Within r2SCAN+rVV10, ordered Hg$_{0.5}$Cd$_{0.5}$Te (No. 62) is found to have a vibrational entropy at 50 K of 30.6 J/(mol K), a vibrational entropy at 100 K of 56.2 J/(mol K), a vibrational entropy at 200 K of 87.8 J/(mol K), a vibrational entropy at 298 K of 107.2 J/(mol K), a vibrational entropy at 600 K of 141.6 J/(mol K) and a vibrational entropy at 1000 K of 167.0 J/(mol K).
RuPtAl2 (P4/mmm) was studied in PBEsol+DMFT, where its Sommerfeld constant equals 1.508 mJ/(mol K²).
Within r2SCAN meta-GGA, CuPt$_2$Cr (No. 47) is found to have a distance to the convex hull of 2 meV/atom, an atomization energy per atom of 5.02 eV per atom, a DOS at E$_F$ of 0.57 per eV per atom, a γ$_{band}$ of 5.36 mJ/(mol K²), a crystallographic density D$_x$ of 15.12 g/cc and a formation energy with SOC of -0.322 eV per atom.
Within r2SCAN meta-GGA, VCuZn2 (P4/mmm) is found to have a distance to the convex hull of 0.0 meV/atom, an atomization energy per atom of 3.00 eV per atom, a DOS at E$_F$ of 0.32 per eV per atom, a γ$_{band}$ of 3.00 mJ/(mol K²) and a crystallographic density D$_x$ of 7.73 g/cc.
Within r2SCAN meta-GGA, Ru$_5$CoSc$_2$B$_2$ (No. 127) is found to have a distance to the convex hull of 17 meV/atom, an atomization energy per atom of 6.14 eV per atom, a DOS at E$_F$ of 0.70 per eV per atom, a γ$_{band}$ of 16.4 mJ/(mol K²) and a crystallographic density D$_x$ of 8.73 g/cc.
Within PBEsol+DMFT, PdGeTe (No. 216) is found to have a Sommerfeld constant of 0.792 mJ/(mol K²).
BiSnY$_2$ (No. 63) was studied in r2SCAN+rVV10, where its distance to the convex hull equals 23 meV/atom, its atomization energy per atom equals 4.67 eV per atom, its DOS at E$_F$ equals 0.35 per eV per atom, its γ$_{band}$ equals 3.28 mJ/(mol K²), its crystallographic density D$_x$ equals 7.18 g/cc and its formation energy with SOC equals -0.986 eV per atom.
Within r2SCAN meta-GGA, cobalt-silicon-boron metallic glass (82 at.% Co, 6 at.% Si and 12 at.% B) (remark: a learned potential made the glass) is found to have a vibrational entropy at 300 K of 3.22 k_B per atom and an E$_{ZPE}$ of 44.4 meV/atom.
GaZr$_6$Te$_2$ (No. 189) was studied in r2SCAN meta-GGA, where its distance to the convex hull equals 0.0 meV/atom, its atomization energy per atom equals 5.30 eV per atom, its DOS at E$_F$ equals 0.79 per eV per atom, its γ$_{band}$ equals 16.74 mJ/(mol K²), its crystallographic density D$_x$ equals 7.35 g/cc and its formation energy with SOC equals -0.687 eV per atom.
CdGeAs2 (P-4m2) was studied in DFT (PBEsol), where its wavenumber of the lowest-lying optical phonon at the Brillouin zone centre (negative if imaginary) equals 38.38 cm⁻¹, its orientation-averaged linear thermal expansion coefficient α$_L$(300 K) equals 5.462 10⁻⁶/K, its Grüneisen constant γ at 300 K equals 0.617, its constant-pressure heat capacity at 300 K equals 95.56 J/(mol K) and its entropy at 298.15 K equals 155.12 J/(mol K). When CdGeAs2 (I-42d) is measured, the heat capacity is 96 J/(mol K) and the standard entropy is 153 J/(mol K) (298 K, integrated from measured Cp, low-temperature calorimetry).
Heusler ZrPd2Al (Fm-3m) was studied in PBEsol+DMFT, where its Sommerfeld constant equals 6.240 mJ/(mol K²).
Within PBEsol+DMFT, the Co$_6$BSn$_2$(111) surface (No. 225) (8.6 Å thin film) is found to have a Sommerfeld constant of 96.12 mJ/(mol K²).
Ga$_3$CoY$_3$Ge$_2$ (No. 189) was studied in r2SCAN meta-GGA, where its distance to the convex hull equals 22 meV/atom, its atomization energy per atom equals 4.44 eV per atom, its DOS at E$_F$ equals 0.27 per eV per atom, its γ$_{band}$ equals 5.85 mJ/(mol K²) and its crystallographic density D$_x$ equals 6.58 g/cc.
Within r2SCAN meta-GGA, Ru$_5$WTi$_6$ (No. 71) is found to have a distance to the convex hull of 39 meV/atom, an atomization energy per atom of 6.30 eV per atom, a DOS at E$_F$ of 0.47 per eV per atom, a γ$_{band}$ of 13.3 mJ/(mol K²), a crystallographic density D$_x$ of 9.24 g/cc and a formation energy with SOC of -0.671 eV per atom.
MnCoGe (Pnma) was studied in r2SCAN meta-GGA, where its constant-pressure heat capacity at 300 K equals 70.8 J/(mol K), its specific heat (300 K) equals 0.379 J/g·K and its electronic heat capacity equals 0.6 J/(mol K).
L1₂-ordered AgPd$_3$ was studied in PBEsol+DMFT, where its Sommerfeld constant equals 10.876 mJ/(mol K²).